Computed values

formula; space group; system; method; calculated band gap [eV]
Cr0.5Fe1.5O3; R-3c; chemically disordered alloy; hybrid DFT (HSE06); 3.08